First-principles data

| formula | space group | functional | unit cell volume (Z = 1) [Å³] |
|---|---|---|---|
| BAlPSb | P3m1 | PBE | 79.13 |